1. Sr4Al6PoO12 (I-43m): r2SCAN average Bader volume of Sr 19.9 Å^3, average Bader volume of Al 3.5 Å^3, average Bader volume of Po 80.1 Å^3, average Bader volume of O 19.8 Å^3
2. α-Li3BO3, substitutional Cl impurity at the O site, site 4e at 0.14 0.17 0.72: HSE06 transition level (+/-) above Ev 4.73 eV, transition level (+/-) below Ec 2.54 eV
3. Ta2TiWCo8 (P-4m2), at 4 GPa: PBEsol magnetization M 0.15 Bohr magnetons per atom
4. cubic Sc2O3: r2SCAN formation energy from the elements -3.86 eV per atom [measured: formation enthalpy = -1909.9 kJ/mol (298 K)]
5. HfIrAu (I4mm): r2SCAN N(EF) including spin-orbit coupling 0.44 per eV per atom
6. ZnMnGa4S8 (P-4): r2SCAN hole eff. mass (ab plane) 4.5 m₀, effective hole mass along the crystallographic c axis 4.6 m₀
7. HgC2NH8Br3 (P2_1/m): r2SCAN+SOC magnitude of the valence-band spin splitting 0.00 meV, spin-splitting parameter α of the valence band 0.00 eV Å, magnitude of the conduction-band spin splitting 0.00 meV, conduction-band spin-splitting constant α 0.00 eV Å
8. Y6FeAl2 (P-62m): r2SCAN yttrium 4d density of states at the Fermi energy per eV per yttrium atom 0.69, iron 3d density of states at the Fermi energy per eV per iron atom 0.47, aluminum 3p density of states at the Fermi energy per eV per aluminum atom 0.47
9. Ta4Nb4NiPd3 (I4mm), at 6 GPa: PBEsol cell volume per atom 15.8 Å3/atom
10. xenotime TbPO4, electron self-trapping: r2SCAN self-trapping energy 0.48 eV, level position below the CBM 1.25 eV, strain energy of the distorted lattice 0.77 eV, hopping activation energy Ea 0.10 eV
11. Ba2Ag2CuMgF14 (P-1): r2SCAN+U per-atom electron population of the occupied Ag(4d) states 8.9, DOS-weighted average of E − E_VBM over occupied Ag 4d states -3.63 eV, per-atom electron population of the occupied Ba(5p) states 6.0, DOS-weighted average of E − E_VBM over occupied Ba 5p states -9.33 eV, per-atom electron population of the occupied Cu(3d) states 9.1, DOS-weighted average of E − E_VBM over occupied Cu 3d states -2.55 eV
12. Si5O(PO4)6 (R-3): r2SCAN single-crystal elastic constant C11 172 GPa, single-crystal elastic constant C12 8.3 GPa, single-crystal elastic constant C13 61.1 GPa, single-crystal elastic constant C33 217 GPa, single-crystal elastic constant C44 68.7 GPa, single-crystal elastic constant C14 2.3 GPa
13. Ruddlesden-Popper Ca4Ti3O10: r2SCAN formation energy from the elements -3.43 eV per atom [measured: formation enthalpy = -5664.7 kJ/mol (298 K)]
14. Cu2ZnSnSe2S2 (1 0 0) surface (Fmm2), ZnSnSe2 termination above Cu2S2: r2SCAN workfunction 5.41 eV
15. ZnF2 (Cmce): r2SCAN+rVV10 a-axis hole effective mass 2.5 m₀, hole mass along the b-axis 4.8 m₀, effective hole mass along the crystallographic c axis 15 m₀
16. As2O3 (C2): HSE06 calculated band gap 4.52 eV [measured: As2O3 (phase not stated): band gap = 4.0 eV (approximate value)]